Computed values

crystal & space group & theory & result \\
\hline
orthorhombic CaPbCu$_4$O$_6$ & Pmm2, #25 & r2SCAN & cell volume (12 atoms) 157.8 Å³; volume per atom 13.15 Å³ \\
Ta3Nb5N12 & Pm & r2SCAN & unit cell volume 200.2 Å³; number of formula units Z 1 \\
cubic Al$_5$Hf$_3$O$_9$N$_3$ & I2$_1$3, #199 & HSE06 & cell volume 1632 Å³; number of atoms in the cell 160 \\
cubic Mo$_4$RhPt & F$\bar{4}$3m, #216 & r2SCAN & unit cell volume 378.0 Å³; number of atoms in the cell 24; volume per atom 15.75 Å³ \\